First-principles data

Task: estimate the r²SCAN+rVV10 result for the (010) facet of Ga6LiSi [Imma, #74].
Answer: surface energy 0.79 J m-2

Task: estimate the DFT-r2SCAN result for the (111) facet of Ni8Ru8Sc6Si7 [Fm-3m, #225] (spin polarization neglected).
Answer: surface energy 2.06 J m-2